Calculated properties

Compound  Symmetry  Method  Drude plasma frequency [eV]  Fermi velocity v$_{F}$ (rms) [×10⁵ m/s]  Resistivity–mean free path product (ρλ) [×10⁻¹⁶ Ω m²]  Lowest Drude plasma frequency [eV]  ω$_{p}$,max [eV]  Resistivity × MFP along the best axis [×10⁻¹⁶ Ω m²]
NiIr$_{2}$Sn$_{4}$  R-3m  r²SCAN  5.11  6.93  14.1  2.67  5.96  10.3